Simulation summary

r²SCAN run on Nb7LiO12 (space group P2_1/c) finished: unit-cell volume (80 atoms) = 1011 Å³
MACE-MPA-0 (machine-learned potential) run on Ni2LaSiN (space group Cmcm) finished: unit-cell volume = 280.4 Å³, number of formula units Z = 4
HSEsol run on Cd7MgRb24I40 (space group I-4m2) finished: unit-cell volume = 6257 Å³, number of formula units Z = 2, volume per atom = 43.45 Å³
r²SCAN run on AlZnGeN3 (space group Pna2_1) finished: unit-cell volume (Z = 12) = 794.9 Å³
r²SCAN run on galena (PbS) (space group Fm-3m) finished: unit-cell volume = 213.3 Å³, number of formula units Z = 4, volume per atom = 26.66 Å³
r2SCAN+rVV10 run on Ga2SrTe4 (space group Cccm) finished: unit-cell volume (28 atoms) = 918.4 Å³, volume per atom = 32.80 Å³
PBEsol run on GaSb11 (space group Cm) finished: unit-cell volume (Z = 2) = 685.9 Å³
r²SCAN run on Ta3Ba4O8N2 (space group I4/mmm) finished: unit-cell volume = 511.0 Å³, number of formula units Z = 2
r2SCAN+rVV10 run on PtPbCl6 (space group R-3m) finished: unit-cell volume (hexagonal axes) = 637.4 Å³, number of formula units Z = 3
r2SCAN+rVV10 run on Tm2O2S (space group P-3m1) finished: unit-cell volume = 77.05 Å³, number of formula units Z = 1
PBEsol run on Mg14Si5O24 (space group Pbam) finished: unit-cell volume (Z = 2) = 843.4 Å³, volume per atom = 9.807 Å³
r²SCAN run on Ag2GeF6 (space group P2_1/c) finished: unit-cell volume = 239.9 Å³, number of formula units Z = 2
PBE+D3 run on seligmannite CuPbAsS3 finished: unit-cell volume (Z = 4) = 526.8 Å³
PBE run on Bi2SnZn (space group R3m) finished: unit-cell volume (hexagonal axes, 12 atoms) = 437.2 Å³, volume per atom = 36.43 Å³
PET-OMat-S (machine-learned potential) run on FeIrCaGe2 (space group I-4m2) finished: unit-cell volume (Z = 2) = 175.9 Å³, volume per atom = 17.59 Å³
r²SCAN run on Rh8PbSr7Te8O48 (space group P1) finished: unit-cell volume (Z = 1) = 1015 Å³